Calculations on IrRhY4 (C2/c) with r2SCAN meta-GGA yield an average Bader volume per Y atom of 19.9 Å³, an average Bader volume per Rh atom of 30.7 Å³ and an average Bader volume per Ir atom of 41.0 Å³.
Calculations on Co2FeLa2 (Immm) with r2SCAN meta-GGA yield an average Bader volume per La atom of 22.9 Å³, an average Bader volume per Fe atom of 17.7 Å³ and an average Bader volume per Co atom of 18.6 Å³.
Calculations on PtBa3Sb2 (Pnma) with r²SCAN+rVV10 yield an average Bader volume per Ba atom of 30.6 Å³, an average Bader volume per Pt atom of 30.4 Å³ and an average Bader volume per Sb atom of 45.3 Å³.
With r²SCAN+rVV10, we obtain for 6H-PbI2 (P3m1) an average Bader volume per Pb atom of 26.8 Å³ and an average Bader volume per I atom of 49.7 Å³.
Calculations on ZnPt2Pd4 (C2/m) with r2SCAN meta-GGA yield an average Bader volume per Pd atom of 14.8 Å³, an average Bader volume per Pt atom of 16.6 Å³ and an average Bader volume per Zn atom of 10.8 Å³.
Calculations on CuYSrSe3 (Cmcm) with r2SCAN meta-GGA yield an average Bader volume per Sr atom of 19.5 Å³, an average Bader volume per Y atom of 14.8 Å³, an average Bader volume per Cu atom of 14.6 Å³ and an average Bader volume per Se atom of 32.7 Å³.
With r2SCAN meta-GGA, we obtain for AlMgSc2 (P4/mmm) an average Bader volume per Sc atom of 15.5 Å³, an average Bader volume per Mg atom of 25.8 Å³ and an average Bader volume per Al atom of 28.5 Å³.
Calculations on PbFCl-type lanthanum fluoride selenide (P4/nmm) with r2SCAN meta-GGA yield an average Bader volume per La atom of 19.4 Å³, an average Bader volume per Se atom of 30.0 Å³ and an average Bader volume per F atom of 12.5 Å³.
Calculations on InPtPdY (P-3m1) with r2SCAN meta-GGA yield an average Bader volume per Y atom of 15.0 Å³, an average Bader volume per Pd atom of 21.6 Å³, an average Bader volume per Pt atom of 24.9 Å³ and an average Bader volume per In atom of 19.4 Å³.
With r²SCAN+rVV10, we obtain for Y3PoI7 (P3m1) an average Bader volume per Y atom of 16.2 Å³, an average Bader volume per Po atom of 51.1 Å³ and an average Bader volume per I atom of 49.9 Å³.
With r²SCAN+rVV10, we obtain for C9H7Cl2NO (P-1) an average Bader volume per C atom of 9.6 Å³, an average Bader volume per H atom of 4.8 Å³, an average Bader volume per O atom of 15.1 Å³, an average Bader volume per N atom of 12.7 Å³ and an average Bader volume per Cl atom of 31.8 Å³.
With r2SCAN meta-GGA, we obtain for CaCuTi(PO4)3 (R3c) an average Bader volume per Ca atom of 13.1 Å³, an average Bader volume per Cu atom of 7.5 Å³, an average Bader volume per Ti atom of 6.8 Å³, an average Bader volume per P atom of 2.8 Å³ and an average Bader volume per O atom of 15.7 Å³.
Calculations on Pt3RhNi2 (P4/mmm) with r2SCAN meta-GGA yield an average Bader volume per Ni atom of 9.9 Å³, an average Bader volume per Rh atom of 13.6 Å³ and an average Bader volume per Pt atom of 16.2 Å³.
With r2SCAN meta-GGA, we obtain for ZnMgSr4 (P4/mmm) an average Bader volume per Sr atom of 32.1 Å³, an average Bader volume per Mg atom of 61.5 Å³ and an average Bader volume per Zn atom of 51.9 Å³.
Calculations on C2H4ClF6OSb (P2_1/c) with r²SCAN+rVV10 yield an average Bader volume per Sb atom of 8.2 Å³, an average Bader volume per H atom of 5.1 Å³, an average Bader volume per C atom of 7.8 Å³, an average Bader volume per O atom of 13.6 Å³, an average Bader volume per Cl atom of 27.8 Å³ and an average Bader volume per F atom of 16.2 Å³.
With r²SCAN+U, we obtain for TlCoS2O8 (C2/m) an average Bader volume per Tl atom of 30.4 Å³, an average Bader volume per Co atom of 7.5 Å³, an average Bader volume per S atom of 3.6 Å³ and an average Bader volume per O atom of 15.0 Å³.